First-principles data

Rb2Sc2TiS6 [C2/m] was studied in r2SCAN+rVV10, where its energy above hull equals 9 meV/atom, its cohesive energy equals 4.94 eV/atom and its density equals 3.07 g/cm³. A sheet of Ge2Bi2S5 [P-3m1] (1-layer) was studied in r2SCAN+rVV10, where its cleavage energy equals 0.3 J/m2.